* In4TeSeS2 (space group Cm): HLE17 directionally averaged hole effective mass (harmonic mean) 0.354 m0
* Al4Y2Ba6O15 (space group P2/c): r2SCAN n(Ba 5p) per atom summed over filled states 5.9, occupied Ba 5p band center relative to the valence band maximum -10.50 eV, n(Y 4d) per atom summed over filled states 1.3, occupied Y 4d band center relative to the valence band maximum -2.24 eV, n(Al 3p) per atom summed over filled states 0.8, occupied Al 3p band center relative to the valence band maximum -2.49 eV
* ZrHf2SiC4 (space group R3m): PBEsol electronic DOS in a window of about ±0.2 eV centered on the Fermi energy 0.165 states/eV per atom
* In2PdBaGe (space group I4mm): r2SCAN ρλ product along the least favorable axis 19.9 ×10⁻¹⁶ Ω m²
* ScHgRbF6 (space group P312): r2SCAN (remark: without LO-TO splitting) highest phonon wavenumber at q = 0 (without LO–TO splitting) 479 cm^-1
* AlWN2 (space group P3m1), (11-20) surface, 6.0 Å film: PBEsol specific surface energy 1.85 J m⁻²
* RhRb4SbBr12 (space group P4/mmm): r2SCAN+rVV10 D(EF) 0.20 per eV per atom
* GaMo2C MAX phase: r2SCAN CIE 1976 lightness 73, a* coordinate in CIELAB color space 12, CIE 1976 b* coordinate 0.00, CIELAB chroma C* 12